Computed values

ZrSn₂Se₄ (R3̄m, no. 166) by Boltzmann equation in r2SCAN+rVV10 (remark: without scattering by electrons; metallic, and in good metals electrons carry most of the heat; the lattice part leaves out scattering by electrons, so may be too high) => max/min LTC anisotropy at 300 K (DFT-r2SCAN + BTE) 15.22, lowest principal lattice thermal conductivity at 300 K from the phonon Boltzmann equation with r2SCAN force constants 0.42 W m⁻¹ K⁻¹, average lattice thermal conductivity at 300 K from the Boltzmann transport equation with r2SCAN 4.41 W m⁻¹ K⁻¹